Simulation summary

compound  space group  functional  result
copper antimony disulfide (001) (Pnma)/Sr2ZnN2(001) (I4/mmm) stack  -  r2SCAN+rVV10  ideal work of separation 1.13 J m⁻²; minimum interfacial distance 1.87 Å; interface dipole potential step ΔV 2.94 eV
potassium cyanamide (K2CN2)  C2/m  MPB, on r2SCAN+rVV10 with the gap of HSE06  min. wavelength for anomalous dispersion (negative β_2) in a waveguide 761 nm
Zn3In2F8  R-3m  r2SCAN+U, scaled to measurement  E_em(Mn²⁺) from r²SCAN+U 2.00 eV
SrAgIn  Imm2  N12  calculated energy band gap 0.00 eV